Computed values

## Gd6C3Cl5 (space group C2/m)
DFT-r2SCAN results
stiffness coefficient c46: -5.0 GPa

## Ru4BiY3O14 (space group R-3m)
DFT-r2SCAN results
total magnetic moment per atom: 0.0 μ_B/atom

## CoY2BaO5 (space group Pnma), (100) surface plane, outermost layer 2 O, subsurface Y, from the bulk band edges
r2SCAN+U results
E_vac − E_VBM: 4.1 eV

## Ca4CdSe5 (space group R3m)
DFT-r2SCAN results
average volume per atom: 34 A^3/atom

## ZrH2(101) on BaPdS2(010)
r2SCAN+rVV10 results
remark: this method failed a lab check: work of separation
interface separation energy: 1.07 J m⁻²

## AlInAs2(100) [zincblende (110)]/AlInP2(100) [zincblende (110)] interface
r2SCAN+rVV10 with dielectric-dependent hybrid r2SCAN band edges results
remark: not checked against measurements
valence band offset ΔEv (positive if lower in AlInP2): 0.56 eV
conduction band offset ΔEc (positive if lower in AlInP2): -0.22 eV

## Al5CrY (space group P4/mmm)
DFT-r2SCAN results
nearest-neighbour Cr–Al distance: 2.56 Å
nearest-neighbour spacing d(Al–Al): 2.76 Å
nearest-neighbour Y–Al distance: 3.01 Å

## La2Ni3AuSn4 (space group P-4m2)
DFT-r2SCAN results
ε′(633 nm): -0.67
absorptive part ε2 of the complex permittivity for 633 nm light: 16

## LuScIn4S8 (space group C2/m)
HISS results
N(E) within ~0.4 eV of EF: 0.315 states/eV per atom

## MnTlLiI4 (space group I-4)
r2SCAN+U+rVV10 results
nearest-neighbour Li–I distance: 2.72 Å
nearest-neighbour Mn–I distance: 2.76 Å
nearest-neighbour Tl–I distance: 3.47 Å

## Ru2Y2La (space group P4/mbm)
DFT-r2SCAN results
interband contribution to ε2 at 0.5 eV: 32
interband contribution to ε2 at 0.75 eV: 40
interband contribution to ε2 at 1 eV: 48
interband contribution to ε2 at 1.25 eV: 47
interband contribution to ε2 at 1.5 eV: 40
interband contribution to ε2 at 2 eV: 26

## TiPdTe4 (space group P2/m)
r2SCAN+rVV10 results
modulus of the Ti atomic spin moment with SO coupling: 0.21 μB
total spin magnetization with SOC: 0.32 μB per formula unit

## PdMgEr (space group P-62m)
DFT-r2SCAN results
unscreened free-carrier plasma energy ħω_p: 3.52 eV
lowest unscreened intraband plasma energy over electric-field directions: 2.93 eV
lowest plasmon excitation energy: 11.97 eV
plasmonic FOM (−Re ε/Im ε) at 633 nm: 0.55
αs (opaque sample): 33 %
fraction of daylight transmitted by a 10-nm-thick film: 33 %

## ZnFeSnF6 (space group C2)
r2SCAN+U results
μ_Fe: 3.43 μB

## Pt4CoFe3 (space group Pmma)
DFT-r2SCAN results
modulus of the Fe atomic spin moment with SO coupling: 3.30 μB
modulus of the Co atomic spin moment with SO coupling: 2.11 μB
modulus of the Pt atomic spin moment with SO coupling: 0.41 μB
total spin magnetization with SOC: 13.09 μB per formula unit

## tetragonal YSi2(101) on BaCu2Se2(001)
r2SCAN+rVV10 results
shortest distance across the interface: 2.30 Å
potential step due to the interface dipole: -1.42 eV

## C15H8F3NO2 (space group Cc)
r2SCAN+rVV10 results
electron effective mass m*: 4.40 m₀

## BaCaPd (space group Pmma)
r2SCAN+rVV10 results
unscreened plasma frequency: 1.91 eV
√⟨v_F²⟩: 4.17 ×10⁵ m/s
ρ·λ: 60.5 ×10⁻¹⁶ Ω m²
minimum unscreened plasma frequency: 1.78 eV
max. plasma freq.: 1.98 eV
resistivity–mean free path product along the best axis: 57.0 ×10⁻¹⁶ Ω m²

## Cu4Ti3 (space group I4/mmm), ε_[001] = -0.5%, uniaxial
EAM (force field) results
remark: doubtful: it relaxed to a cell whose proportions differ from the given one's by over 8%
lowest zone-centre optic mode frequency (negative when imaginary): 98.97 cm-1

## TaCu5 (space group P-62m)
DFT-r2SCAN results
calculated E_gap: 0.0 eV

## Bi3CuTb5 (space group P-62m)
r2SCAN+rVV10 results
remark: 4f levels left out
calculated E_gap: 0.0 eV

## Ca2C2Te (space group C2/m)
DFT-r2SCAN results
average volume per atom: 22 A^3/atom

## P63/mcm Sc5Ge3(0001) on Fm-3m Cu(100), fit 2
r2SCAN+rVV10 results
interface separation energy: 2.88 J m⁻²
shortest distance across the interface: 2.35 Å
Φ(Sc5Ge3) − Φ(Cu): -1.91 eV

## Bi2IrLiO6 (space group R3)
PET-OMat-S (machine-learned potential) results
remark: without LO-TO splitting
highest Γ-point phonon frequency: 600 cm-1